Cd2Si2PSb3 [C2]; r2SCAN+SOC; volume of the conventional unit cell 444.2 Å³; number of formula units Z 2
PbGe₂Cl₆ [C2/m, no. 12]; rev-vdW-DF2; cell volume (Z = 2) 580.6 Å³
Zn₂HgCdS₄ [Pm, no. 6]; Stillinger-Weber (force field); unit cell volume 177.9 Å³; number of formula units Z 1
Li2NbVOs2Ge2 [P-4m2]; r2SCAN meta-GGA; unit cell volume 109.6 Å³; number of formula units Z 1
Nb₄Ag₂O₁₁ [Cm, no. 8]; r2SCAN meta-GGA; volume of the conventional unit cell 448.5 Å³; number of formula units Z 2; volume per atom 13.19 Å³
CdZnTe2 [P3m1]; r2SCAN+D4; cell volume V 377.5 Å³; number of atoms in the cell 12
HgCdSe₂ [R3m, no. 160]; RPBE; cell volume V (hexagonal axes, 12 atoms) 379.8 Å³
Hf₂SiPTe₂ [P4̄m2, no. 115]; r2SCAN+rVV10; volume of the unit cell 133.5 Å³; number of atoms in the cell 6
lead telluride [P6₃/mmc, no. 194]; SCAN; volume of the unit cell (4 atoms) 139.6 Å³; volume per atom 34.90 Å³
Al₂PdZr [Pnma, no. 62]; r2SCAN meta-GGA; conventional cell volume (Z = 4) 270.9 Å³
Pd3Bi [P63/mmc]; r2SCAN meta-GGA; unit-cell volume (8 atoms) 138.2 Å³
Ni₂PtGe₃ [P4/mmm, no. 123]; r2SCAN meta-GGA; unit cell volume (6 atoms) 82.25 Å³
V₆BaO₁₁ [P6₃/mmc, no. 194]; BLYP; unit-cell volume 405.4 Å³; number of atoms in the cell 36
Ni₃CuCo₆Ru₆ [Fmm2, no. 42]; r2SCAN+rVV10; unit cell volume (Z = 4) 761.1 Å³
AgPd5Al [P1]; DFT (PBEsol); volume of the conventional unit cell 102.6 Å³; number of formula units Z 1
SrSn2Se5 [Pna21]; r2SCAN+rVV10; cell volume V (Z = 4) 897.6 Å³; volume per atom 28.05 Å³
double perovskite barium nickel tungstate; DFT (PBEsol); cell volume 519.2 Å³; number of formula units Z 4; volume per atom 12.98 Å³
Si₂CGe [Pm, no. 6]; GFN1-xTB (tight binding); cell volume V 134.0 Å³; number of atoms in the cell 8
ZnGaFe₄ [P1̄, no. 2]; DFT (PBEsol); conventional cell volume (6 atoms) 70.27 Å³
ZnAs [Pbca]; DFT-LDA; unit cell volume (Z = 8) 294.4 Å³; volume per atom 18.40 Å³
zinc-blende ZnSe [F-43m]; DFT (PBE); cell volume V (8 atoms) 188.2 Å³
VTl₆Br₈ [Fm3̄m, no. 225]; r2SCAN+U+rVV10; cell volume (Z = 4) 2218 Å³
Ho₅S₇ [C2/m, no. 12]; r2SCAN meta-GGA; cell volume V (24 atoms) 537.8 Å³
Pt₇GeSi₆ [P4/mmm, no. 123]; SevenNet-0 (machine-learned potential) (remark: doubtful: it relaxed to a cell whose proportions differ from the given one's by over 8%); unit cell volume (Z = 1) 211.5 Å³